[DFT-r2SCAN] ScZn11Ga (space group C2/m, No. 12): Sc 3d PDOS at E_F (states/eV/Sc atom) = 0.74, Zn 3d PDOS at E_F (states/eV/Zn atom) = 0.006, Ga 4s PDOS at E_F (states/eV/Ga atom) = 0.036, Ga 4p PDOS at E_F (states/eV/Ga atom) = 0.24
[DFT-r2SCAN] Sc4Mg3Zn (space group P4/mmm, No. 123): Sc 3d PDOS at E_F (states/eV/Sc atom) = 1.25, Zn 3d PDOS at E_F (states/eV/Zn atom) = 0.022